Simulation summary

With r2SCAN meta-GGA, we obtain for trigonal Li₂BaMgP₂O₈ (P3̄, #147) (at 600 K) a 50% quantile of the κL-weighted phonon frequency distribution of 62 cm⁻¹ and a 90% quantile of the κL-weighted phonon frequency distribution of 321 cm⁻¹.

Calculations on MgMn6Sn6 (P6/mmm) with r2SCAN meta-GGA yield an absolute value of the nuclear quadrupole coupling constant of manganese of 37.5 MHz and a highest Mn NQR frequency of 10.5 MHz.